Computed values

formula  symmetry  case  method  intragranular κ_lat along the a axis (grain size 100 nm) [W m-1 K-1]  grain-interior phonon thermal conductivity parallel to b at 100 nm grain size [W m-1 K-1]  κ_L along c in a single 100 nm grain [W m-1 K-1]
ZnNiFe4O8  R3m  at 300 K  r2SCAN+U  4.3  4.3  3.3
Ba2Cu7(AsO4)6  P-1  for T = 300 K  r2SCAN meta-GGA  1.7  1.2  1.6
ZnInGaSe2S2  C2  for T = 300 K  r2SCAN meta-GGA  3.1  4.4  3.3
strontium calcium iridium oxide Sr3CaIr2O9  P2_1/c  for T = 600 K  r2SCAN meta-GGA  1.3  1.4  1.5
BaCa2Si3O9  P-1  for T = 600 K  r2SCAN meta-GGA  1.5  1.3  1.3
YAsP4  P21/m  at 300 K  r2SCAN meta-GGA  3.5  5.2  4.9
barium ruthenium chloride BaRuCl6  C2/c  for T = 300 K  r2SCAN+rVV10  0.93  0.62  0.72
PrPS  Pnma  for T = 600 K  r2SCAN meta-GGA  2.3  3.2  1.2
In2SnO5  Cmcm  at 600 K  r2SCAN meta-GGA  3.1  2.4  3.9
HgCd2Te2Se  Cmc21  at 300 K  r2SCAN+rVV10  0.58  0.51  0.59
cesium vanadium chloride Cs3V2Cl9  P6_3/mmc  for T = 300 K  r2SCAN+U+rVV10  0.52  0.52  0.47
CdZn2S3  Cc  at 300 K  r2SCAN meta-GGA  4.2  3.6  4.1